Simulation summary

crystal  symmetry  functional  γs [J/m²]  workfunction ϕ [eV]
hexagonal RhMg2Ge  P63/mmc  r²SCAN, for its lowest face  0.85  2.72